Within r²SCAN+U, cobalt aluminum oxide (CoAlO₃) (R-3) is found to have a field gradient Vzz (Co) of 0.46 ×10²¹ V/m², a field gradient's asymmetry (Co) of 0.00, a quadrupole coupling size (Co) of 4.72 MHz, a highest NQR line (Co) of 1.01 MHz, a field gradient Vzz (Al) of 0.72 ×10²¹ V/m² and a field gradient's asymmetry (Al) of 0.00. potassium copper titanium selenide (KCuTiSe₃) (P2₁/m) was studied in DFT-r2SCAN, where its field gradient Vzz (K) equals -1.21 ×10²¹ V/m², its field gradient's asymmetry (K) equals 0.18, its quadrupole coupling size (K) equals 1.77 MHz, its highest NQR line (K) equals 0.889 MHz, its field gradient Vzz (Cu) equals 1.45 ×10²¹ V/m² and its field gradient's asymmetry (Cu) equals 0.24. Within r²SCAN+rVV10, C₁₂H₁₂CdN₁₀O₂ (P2₁/c) is found to have a field gradient Vzz (Cd) of 5.87 ×10²¹ V/m², a field gradient's asymmetry (Cd) of 0.78, a field gradient Vzz (O) of -12.5 ×10²¹ V/m², a field gradient's asymmetry (O) of 0.71, a quadrupole coupling size (O) of 7.75 MHz and a highest NQR line (O) of 2.15 MHz. Within r²SCAN+rVV10, Cs3TlTh2Te6 (C2/m) is found to have a field gradient Vzz (Tl) of 11.7 ×10²¹ V/m², a field gradient's asymmetry (Tl) of 0.22, a field gradient Vzz (Th) of -10.4 ×10²¹ V/m², a field gradient's asymmetry (Th) of 0.88, a quadrupole coupling size (Th) of 781 MHz and a highest NQR line (Th) of 210 MHz. Within DFT-r2SCAN, intermetallic Sc₂IrCu (P4/mmm) is found to have a field gradient Vzz (Sc) of -2.76 ×10²¹ V/m², a field gradient's asymmetry (Sc) of 0.80, a quadrupole coupling size (Sc) of 14.7 MHz, a highest NQR line (Sc) of 2.93 MHz, a field gradient Vzz (Cu) of -0.16 ×10²¹ V/m² and a field gradient's asymmetry (Cu) of 0.00. Within r²SCAN+rVV10, SnCO3 (Pnma) is found to have a field gradient Vzz (Sn) of -19.9 ×10²¹ V/m², a field gradient's asymmetry (Sn) of 0.25, a field gradient Vzz (C) of 2.78 ×10²¹ V/m² and a field gradient's asymmetry (C) of 0.21. Within DFT-r2SCAN, intermetallic SrNi₂Al₉ (P6/mmm) is found to have a field gradient Vzz (Sr) of -0.94 ×10²¹ V/m², a field gradient's asymmetry (Sr) of 0.00, a quadrupole coupling size (Sr) of 6.90 MHz, a highest NQR line (Sr) of 1.15 MHz, a field gradient Vzz (Ni) of -1.96 ×10²¹ V/m² and a field gradient's asymmetry (Ni) of 0.00. Within r²SCAN+rVV10, lead europium iodide (PbEu₃I₈) (P3m1) is found to have a field gradient Vzz (Pb) of 2.38 ×10²¹ V/m² and a field gradient's asymmetry (Pb) of 0.00.